At the r2SCAN+rVV10 level, Mg5Se3S2 [Immm] shows a unit cell volume of 383.0 Å³ and a number of formula units Z of 2.

At the rigid-ion Morse (force field) level, CoNiTi2O6 [R3] (remark: not the ground state) shows a unit cell volume (hexagonal axes, Z = 3) of 314.8 Å³ and a volume per atom of 10.49 Å³.

At the r2SCAN+rVV10 level, Na2ZnSiTe4 [I-42m] shows a unit cell volume of 446.1 Å³ and a number of atoms in the cell of 16.

According to PBEsol+U, Zn2PbO4 [Fd-3m] has a unit cell volume (Z = 8) of 658.1 Å³.

According to DFT (LDA), MgN2 [I4/mmm] has a unit cell volume (6 atoms) of 57.05 Å³.

According to hybrid DFT (HSE06), ilmenite FeTiO3 [R-3] has a unit cell volume (hexagonal axes, 30 atoms) of 315.0 Å³ and a volume per atom of 10.50 Å³.

According to MACE-MPA-0+D3(BJ) (machine-learned potential), In2GaAlO6 [Cm] has a unit cell volume (20 atoms) of 235.7 Å³ and a volume per atom of 11.78 Å³.

At the r2SCAN+rVV10 level, Li3ZnGa2AlS7 [P1] shows a unit cell volume (14 atoms) of 273.6 Å³ and a volume per atom of 19.54 Å³.

At the SCAN level, ferroelectric Sn2P2S6 shows a unit cell volume (20 atoms) of 484.4 Å³ and a volume per atom of 24.22 Å³.

According to DFT (r2SCAN), SrYNi2P2 [P-3m1] has a unit cell volume of 109.6 Å³ and a number of atoms in the cell of 6.

According to r2SCAN+D3(BJ), Ag5Pd [R32] has a unit cell volume (hexagonal axes, Z = 3) of 295.9 Å³.

According to SevenNet-l3i5 (machine-learned potential), In2Ga3N5 [I-4m2] has a unit cell volume of 268.0 Å³ and a number of formula units Z of 2.

According to hybrid DFT (HSE06), CoNi3Cu2 [P3m1] (remark: doubtful) has a unit cell volume of 69.50 Å³ and a number of formula units Z of 1.

According to hybrid DFT (HSE06), ZnTe [P42/mnm] has a unit cell volume of 244.3 Å³ and a number of formula units Z of 4.

At the DFT (PBEsol) level, Cu2HgGeTe4 [Fmm2] shows a unit cell volume of 896.9 Å³, a number of formula units Z of 4 and a volume per atom of 28.03 Å³.

According to SevenNet-l3i5 (machine-learned potential), Co3Fe [Pm-3m] has a unit cell volume (Z = 1) of 44.68 Å³.

At the r2SCAN+U+rVV10 level, Tl2CuAsO4 [P21] shows a unit cell volume of 261.9 Å³ and a number of atoms in the cell of 16.

According to PET-MAD-S 1.6 (machine-learned potential), V5Al [Cmmm] has a unit cell volume (Z = 2) of 164.0 Å³.

According to hybrid DFT (HSE06), PuSi [Fm-3m] (remark: not the ground state) has a unit cell volume (8 atoms) of 203.2 Å³.

At the DFT (r2SCAN) level, CaGeS2 [Fd-3m] shows a unit cell volume of 1396 Å³ and a number of formula units Z of 16.

At the DFT (r2SCAN) level, AgNbO3 [Fd-3m] shows a unit cell volume (80 atoms) of 1130 Å³ and a volume per atom of 14.12 Å³.

According to hybrid DFT (HSE06), Pt2Cu [I4/mmm] has a unit cell volume of 84.80 Å³ and a number of formula units Z of 2.

At the DFT (r2SCAN) level, MgHgSn2P4 [I-4] shows a unit cell volume of 403.3 Å³, a number of formula units Z of 2 and a volume per atom of 25.21 Å³.

At the DFT (PBE) level, TaVO5 [I4mm] shows a unit cell volume of 240.4 Å³, a number of formula units Z of 2 and a volume per atom of 17.17 Å³.

According to DFT (PBE), Li4Fe4S4TeSe3 [P3m1] has a unit cell volume of 303.5 Å³ and a number of formula units Z of 1.

According to LDA+U, PdO2 [P-3m1] (remark: doubtful: it relaxed to a cell whose proportions differ from the given one's by over 8%) has a unit cell volume of 31.08 Å³ and a number of atoms in the cell of 3.

At the SevenNet-0+D3(BJ) (machine-learned potential) level, W2Mo2Se7Te [P3m1] shows a unit cell volume of 248.5 Å³, a number of atoms in the cell of 12 and a volume per atom of 20.71 Å³.

According to MACE-MPA-0 (machine-learned potential), InAlAsSb [R3m] has a unit cell volume (hexagonal axes) of 352.0 Å³, a number of formula units Z of 3 and a volume per atom of 29.33 Å³.

According to DFT (r2SCAN), BaZnMo2O8 [P-3m1] has a unit cell volume of 202.3 Å³ and a number of formula units Z of 1.

According to DFT (PBE), NdCrGe3 [P63/mmc] has a unit cell volume (Z = 2) of 188.8 Å³.

At the r2SCAN+D4 level, AgCuI2 [P-4m2] shows a unit cell volume of 367.7 Å³ and a number of atoms in the cell of 12.

According to DFT (r2SCAN), K2TlAl3F12 [R-3m] has a unit cell volume (hexagonal axes, 54 atoms) of 775.4 Å³.